With DFT-r2SCAN, we obtain for Ni14CuGe (Amm2) an energy above hull (E$_{hull}$) of 47 meV/atom, a cohesive energy (E$_{coh}$) of 4.57 eV per atom, an electronic DOS g(E$_F$) of 1.05 per eV per atom, a bare linear specific-heat coefficient γ$_b$ of 39.7 mJ/(mol K²) and a volumetric mass density of 9.26 g/cm³.
With DFT-r2SCAN, we obtain for NiCu15 (P-6m2) an energy above hull (E$_{hull}$) of 16 meV/atom, a cohesive energy (E$_{coh}$) of 3.93 eV per atom, an electronic DOS g(E$_F$) of 0.37 per eV per atom, a bare linear specific-heat coefficient γ$_b$ of 14.1 mJ/(mol K²) and a volumetric mass density of 9.23 g/cm³.